Simulation summary

Within r2SCAN+rVV10, LaCuTe₂ [P2₁/c, #14] is found to have a magnitude of e²qQ/h at the Cu site of 5.82 MHz and a highest zero-field quadrupole resonance frequency of the Cu nuclei of 3.00 MHz.
Zr3Pd3In2Al [Amm2] was studied in r2SCAN, where its magnitude of e²qQ/h at the Al site equals 1.90 MHz and its highest zero-field quadrupole resonance frequency of the Al nuclei equals 0.534 MHz.
LaInSn₂Cl₈ [P1̄, #2] was studied in r2SCAN+rVV10, where its magnitude of e²qQ/h at the In site equals 66.1 MHz, its highest zero-field quadrupole resonance frequency of the In nuclei equals 11.0 MHz, its principal EFG component V_zz at the Sn site equals -14.2 ×10²¹ V/m² and its Sn quadrupolar asymmetry parameter η_Q equals 0.16.
NpHICl [R3m] was studied in r2SCAN+rVV10, where its magnitude of e²qQ/h at the I site equals 144 MHz, its highest zero-field quadrupole resonance frequency of the I nuclei equals 43.1 MHz, its principal EFG component V_zz at the Cl site equals 0.32 ×10²¹ V/m², its Cl quadrupolar asymmetry parameter η_Q equals 0.15, its magnitude of e²qQ/h at the Cl site equals 0.638 MHz and its highest zero-field quadrupole resonance frequency of the Cl nuclei equals 0.320 MHz.
La₂Zn₄Al₃Ge [P4̄m2, #115] was studied in r2SCAN, where its magnitude of e²qQ/h at the Ge site equals 41.3 MHz and its highest zero-field quadrupole resonance frequency of the Ge nuclei equals 6.89 MHz.
Within r2SCAN, LaAuZn2 [Cmcm] is found to have a magnitude of e²qQ/h at the Zn site of 8.04 MHz and a highest zero-field quadrupole resonance frequency of the Zn nuclei of 2.36 MHz.
Within r2SCAN+rVV10, Li₂ScGaBr₆ [R3, #146] is found to have a magnitude of e²qQ/h at the Ga site of 3.29 MHz and a highest zero-field quadrupole resonance frequency of the Ga nuclei of 1.64 MHz.
CsTaSiSe₅ [P1̄, #2] was studied in r2SCAN+rVV10, where its magnitude of e²qQ/h at the Ta site equals 608 MHz, its highest zero-field quadrupole resonance frequency of the Ta nuclei equals 128 MHz, its principal EFG component V_zz at the Si site equals 1.75 ×10²¹ V/m² and its Si quadrupolar asymmetry parameter η_Q equals 0.79.
SrInIO₆ [P3̄1c, #163] was studied in r2SCAN, where its magnitude of e²qQ/h at the In site equals 148 MHz, its highest zero-field quadrupole resonance frequency of the In nuclei equals 24.6 MHz, its principal EFG component V_zz at the I site equals 1.81 ×10²¹ V/m², its I quadrupolar asymmetry parameter η_Q equals 0.00, its magnitude of e²qQ/h at the I site equals 30.1 MHz and its highest zero-field quadrupole resonance frequency of the I nuclei equals 9.03 MHz.
LiCaVF6 [P312] was studied in r2SCAN+U, where its magnitude of e²qQ/h at the Ca site equals 1.03 MHz, its highest zero-field quadrupole resonance frequency of the Ca nuclei equals 0.222 MHz, its principal EFG component V_zz at the V site equals 9.00 ×10²¹ V/m², its V quadrupolar asymmetry parameter η_Q equals 0.00, its magnitude of e²qQ/h at the V site equals 11.3 MHz and its highest zero-field quadrupole resonance frequency of the V nuclei equals 2.42 MHz.
Within r2SCAN, TiNiAg [I4mm, #107] is found to have a magnitude of e²qQ/h at the Ni site of 11.2 MHz, a highest zero-field quadrupole resonance frequency of the Ni nuclei of 5.61 MHz, a principal EFG component V_zz at the Ag site of -4.32 ×10²¹ V/m² and an Ag quadrupolar asymmetry parameter η_Q of 0.00.
Within r2SCAN+rVV10, Li(N₂H₄)₂(BH₄) [Pca2₁, #29] is found to have a magnitude of e²qQ/h at the B site of 0.118 MHz and a highest zero-field quadrupole resonance frequency of the B nuclei of 0.060 MHz.
SrAu₅Ge₂ [Immm, #71] was studied in r2SCAN, where its magnitude of e²qQ/h at the Ge site equals 40.1 MHz and its highest zero-field quadrupole resonance frequency of the Ge nuclei equals 6.53 MHz.
ScMn₂Si₂ [I4/mmm, #139] was studied in r2SCAN, where its magnitude of e²qQ/h at the Mn site equals 18.1 MHz, its highest zero-field quadrupole resonance frequency of the Mn nuclei equals 5.42 MHz, its principal EFG component V_zz at the Si site equals 0.63 ×10²¹ V/m² and its Si quadrupolar asymmetry parameter η_Q equals 0.00.
Na₂MnF₄ [Pbam, #55] was studied in r2SCAN+U, where its magnitude of e²qQ/h at the Mn site equals 25.3 MHz and its highest zero-field quadrupole resonance frequency of the Mn nuclei equals 6.86 MHz.
Within r2SCAN, Ba₂Ru₂Si₂C [C2/m, #12] is found to have a magnitude of e²qQ/h at the Ru site of 41.6 MHz, a highest zero-field quadrupole resonance frequency of the Ru nuclei of 11.2 MHz, a principal EFG component V_zz at the Si site of 2.90 ×10²¹ V/m², a Si quadrupolar asymmetry parameter η_Q of 0.75, a principal EFG component V_zz at the C site of -3.63 ×10²¹ V/m² and a C quadrupolar asymmetry parameter η_Q of 0.19.
Within r2SCAN+rVV10, Rb₂HgBrCl₃ [Immm, #71] is found to have a magnitude of e²qQ/h at the Br site of 222 MHz and a highest zero-field quadrupole resonance frequency of the Br nuclei of 111 MHz.
Within r2SCAN+U, MgMn₅Ti(PO₄)₆ [P1, #1] is found to have a magnitude of e²qQ/h at the Ti site of 6.25 MHz and a highest zero-field quadrupole resonance frequency of the Ti nuclei of 1.26 MHz.
Within r2SCAN+rVV10, SbNS [P21/c] is found to have a magnitude of e²qQ/h at the N site of 5.63 MHz, a highest zero-field quadrupole resonance frequency of the N nuclei of 4.24 MHz, a principal EFG component V_zz at the S site of -13.6 ×10²¹ V/m², a S quadrupolar asymmetry parameter η_Q of 0.80, a magnitude of e²qQ/h at the S site of 22.9 MHz and a highest zero-field quadrupole resonance frequency of the S nuclei of 12.6 MHz.
Sr2Ru2O7 [Fd-3m] was studied in r2SCAN, where its magnitude of e²qQ/h at the Ru site equals 9.20 MHz and its highest zero-field quadrupole resonance frequency of the Ru nuclei equals 2.56 MHz.
HfZr2TiCu2 [P4mm] was studied in r2SCAN, where its magnitude of e²qQ/h at the Ti site equals 7.54 MHz and its highest zero-field quadrupole resonance frequency of the Ti nuclei equals 1.62 MHz.
Within r2SCAN, BaCo₂GeAs [I4mm, #107] is found to have a magnitude of e²qQ/h at the Co site of 16.9 MHz, a highest zero-field quadrupole resonance frequency of the Co nuclei of 3.46 MHz, a principal EFG component V_zz at the Ge site of 3.92 ×10²¹ V/m², a Ge quadrupolar asymmetry parameter η_Q of 0.18, a magnitude of e²qQ/h at the Ge site of 18.6 MHz and a highest zero-field quadrupole resonance frequency of the Ge nuclei of 3.09 MHz.
Within r2SCAN, Ca₂AuIn [P4/mmm, #123] is found to have a magnitude of e²qQ/h at the In site of 178 MHz and a highest zero-field quadrupole resonance frequency of the In nuclei of 29.7 MHz.
Within r2SCAN, ThCr2Si2-type KNi₂Se₂ is found to have a magnitude of e²qQ/h at the Ni site of 11.1 MHz, a highest zero-field quadrupole resonance frequency of the Ni nuclei of 5.57 MHz, a principal EFG component V_zz at the Se site of -7.42 ×10²¹ V/m² and a Se quadrupolar asymmetry parameter η_Q of 0.00.